First-principles data

crystal, symmetry, method, remark, result
RhCo, C2/m, r2SCAN, another spin order may be lower, total magnetic moment 2.87 μB per formula unit
La₂Sb, "I4/mmm, no. 139", PBE, -, net magnetic moment 0.00 μB per formula unit
Cs₃PaPu₃Se₈, "R-3m, no. 166", r2SCAN+rVV10, -, net magnetic moment 16.00 μB/formula unit
LiIrGa2, Fm-3m, r2SCAN, -, total magnetic moment per formula unit 0.00 μB
Sr₁₅Ca, "P4/mmm, no. 123", r2SCAN, -, total magnetic moment 3.0 μB per formula unit
Co₂NiMoO₆, "R3, no. 146", HSE06, doubtful; another spin order may be lower, net magnetic moment 4.0 μB/formula unit
VMnS₄, "P-1, no. 2", r2SCAN, another spin order may be lower, net moment per formula unit 4.01 μB
MnIr₂Al₄, "R-3m, no. 166", r2SCAN, -, total spin moment 3.39 μB/formula unit
Li₃Nb₃MoRu₄Ge₄, "R3m, no. 160", HSE06, -, net magnetic moment per f.u. 0.00 μB
Ca₅Rh₂Hg, "I4/mcm, no. 140", r2SCAN, -, total spin moment 1.15 μB/formula unit
FeGa₂, "P4/mmm, no. 123", PBE, other calculations of this phase find no net moment, net moment per formula unit 1.83 μB
MgFe₄V₂O₁₂, "Cm, no. 8", r2SCAN+U, -, net magnetic moment 0.00 μB/formula unit
MgCdBr₄, "R-3m, no. 166", optB86b-vdW, -, net magnetic moment 0.00 μB per formula unit
U₅N₄F, "P-1, no. 2", r2SCAN, -, magnetic moment 0.00 μB/formula unit
La₂CuTiO₆, "P2/c, no. 13", HSE06, -, net magnetic moment per f.u. 0.00 μB
ScAl₃O₆, "Pna2₁, no. 33", HSE06, -, magnetic moment 0.00 μB/formula unit
Fe₄Co₃Ni, "Cmmm, no. 65", WC, another spin order may be lower, total magnetic moment 16.95 μB per formula unit
FeNiP, Pnma, r2SCAN, -, total spin moment per formula unit 0.00 μB
MgY₄ScFe₂, "R-3m, no. 166", MS2, another spin order may be lower, total spin moment 3.56 μB per formula unit
MgFe2B2, I4/mmm, PBEsol, -, net moment per formula unit 0.00 μB
Ta₂Mo₂Fe₃, "P6/mmm, no. 191", r2SCAN, -, net moment 0.00 μB/formula unit
1T-zirconium ditelluride, -, r2SCAN+rVV10, -, magnetic moment 0.00 μB/formula unit
Ca₃Y₃Pd₇, "R3, no. 146", r2SCAN, -, magnetic moment per formula unit 0.00 μB
Hf₄Ta₄Si₉P₃S₄, "P4mm, no. 99", r2SCAN, -, magnetic moment 0.00 μB per formula unit